Ti₄TaC₅ (I4/m) | HSE06 | unit-cell volume (20 atoms) 203.9 Å³
Li₂Hg₂Al (I4mm) | PBEsol | unit-cell volume 172.2 Å³ | number of atoms in the cell 10 | volume per atom 17.22 Å³
CuInCl4 (P2/m) | r2SCAN+D4 | unit-cell volume 138.0 Å³ | number of formula units Z 1
MgYCo₂Cu₂ (Imm2) | r2SCAN | unit-cell volume (Z = 2) 177.2 Å³
MoSTe (R3m) | PBE+D3(BJ) | unit-cell volume (hexagonal axes, 9 atoms) 181.2 Å³
Pd₂Ag₅Au₄ (P2/m) | r2SCAN | unit-cell volume (Z = 1) 190.5 Å³
rock-salt YS (Fm-3m) | r2SCAN+rVV10 | unit-cell volume 167.1 Å³ | number of atoms in the cell 8
Li3Fe2V3O8 (P-1) | r2SCAN+U | unit-cell volume 150.2 Å³ | number of atoms in the cell 16 | volume per atom 9.390 Å³
Cs₂HgSn (P6̄2m) | r2SCAN+rVV10 | unit-cell volume 581.4 Å³ | number of atoms in the cell 12
Cd6SnO8 (Fm-3m) | r2SCAN | unit-cell volume (60 atoms) 822.6 Å³ | volume per atom 13.71 Å³
Mg3Zn3Se5Te (P3m1) | SevenNet-l3i5 (machine-learned potential) | unit-cell volume (Z = 1) 317.7 Å³
CaGaAlSe₃Te (P1) | N12 | unit-cell volume (Z = 1) 199.7 Å³